Simulation summary

formula, symmetry, method, remark, result
ilmenite-type MnNiO3, -, PET-OMat-S (machine-learned potential), -, "volume of the unit cell (hexagonal axes, 30 atoms) 297.0 Å³"
SrZnGe, P-6m2, HSE06, -, volume of the unit cell (Z = 1) 75.39 Å³
ordered Cd0.75Mg0.25Se, R3m, BEEF-vdW, -, volume of the unit cell (hexagonal axes) 712.3 Å³; number of atoms in the cell 24
Nb-Fe-Ni compound NbFe2Ni8, C2/m, r2SCAN, doubtful, volume of the unit cell (22 atoms) 250.2 Å³; volume per atom 11.37 Å³
C11H17NO6, P21, r²SCAN+rVV10, -, volume of the unit cell 584.5 Å³; number of atoms in the cell 70; volume per atom 8.350 Å³
Y-Cu-Ga-Al compound Y2Cu3GaAl4, P-4m2, r2SCAN, -, volume of the unit cell (10 atoms) 174.4 Å³
rock-salt ZnS, Fm-3m, SevenNet-0 (machine-learned potential), -, volume of the unit cell 133.5 Å³; number of formula units Z 4
Zr-Pd-Ag compound Zr4PdAg, P4/mmm, HSE06, -, volume of the unit cell (Z = 1) 124.2 Å³
Cu3SbSe4, I-42m, r2SCAN, -, volume of the unit cell (Z = 2) 362.2 Å³
mercury niobium oxide HgNbO3, P-1, r²SCAN+rVV10, -, volume of the unit cell (10 atoms) 148.6 Å³; volume per atom 14.86 Å³
titanium vanadium carbide Ti3VC4, Pm-3m, SevenNet-0 (machine-learned potential), -, volume of the unit cell 79.14 Å³; number of atoms in the cell 8; volume per atom 9.893 Å³
ordered Mg0.75Zn0.25O, Pmm2, vdW-DF-cx, -, volume of the unit cell 91.69 Å³; number of atoms in the cell 8
B1 silver monobromide, -, B3LYP, -, volume of the unit cell (8 atoms) 212.3 Å³
YCuOTe, P3m1, MACE-MPA-0 (machine-learned potential), -, volume of the unit cell (4 atoms) 85.70 Å³; volume per atom 21.42 Å³
ruthenium cobalt silicide RuCo3Si8, R-3m, PET-OMAD-S (machine-learned potential), -, volume of the unit cell (hexagonal axes) 469.3 Å³; number of atoms in the cell 36; volume per atom 13.04 Å³
Sc3Fe4Ge2Si2, Immm, PBE, -, volume of the unit cell 331.8 Å³; number of formula units Z 2
SrBaHf2O6, P4/mmm, MACE-MPA-0 (machine-learned potential), -, volume of the unit cell 145.2 Å³; number of formula units Z 1
RbAgTe, P63/mmc, r²SCAN+rVV10, -, volume of the unit cell (Z = 2) 200.3 Å³; volume per atom 33.39 Å³
Ca-Ag-Zn-In compound CaAg4ZnIn2, R-3m, r2SCAN, -, volume of the unit cell (hexagonal axes) 491.0 Å³; number of formula units Z 3
cubic perovskite SrNbO3, Pm-3m, SevenNet-0 (machine-learned potential), -, volume of the unit cell 68.35 Å³; number of atoms in the cell 5
Pd4Sb, C2/m, r2SCAN, -, volume of the unit cell (Z = 8) 641.6 Å³; volume per atom 16.04 Å³
NiO2 (nickel(IV) oxide), Fm-3m, LDA, -, volume of the unit cell (12 atoms) 97.71 Å³
yttrium scandium aluminum nitride YScAl2N4, R3m, r2SCAN, -, "volume of the unit cell (hexagonal axes, Z = 3) 254.7 Å³; volume per atom 10.61 Å³"
KCuHfTeSe2, P21/m, r²SCAN+rVV10, -, volume of the unit cell (Z = 2) 308.2 Å³
C7F5N, Pc, HSE06+D3, -, volume of the unit cell 344.9 Å³; number of formula units Z 2
Si2GeSn, R3m, MACE-MPA-0 (machine-learned potential), -, volume of the unit cell (hexagonal axes) 296.0 Å³; number of formula units Z 3
Sn3As2S6, P-3, PBEsol, -, volume of the unit cell (11 atoms) 270.5 Å³
Co-Ni compound CoNi4, R-3m, r2SCAN, -, "volume of the unit cell (hexagonal axes, 15 atoms) 158.2 Å³; volume per atom 10.55 Å³"
Fe-Pd-Cu compound FePd6Cu, Fm-3m, r2SCAN, -, volume of the unit cell (Z = 4) 456.6 Å³; volume per atom 14.27 Å³
ScAlO3, C2/m, SevenNet-0 (machine-learned potential), -, volume of the unit cell 231.4 Å³; number of atoms in the cell 20
Sb3Al2GaP2As4, Cm, MACE-MPA-0 (machine-learned potential), -, volume of the unit cell 590.0 Å³; number of formula units Z 2
rubidium terbium zinc telluride RbTbZnTe3, Cmcm, r²SCAN+rVV10, -, volume of the unit cell (Z = 4) 812.4 Å³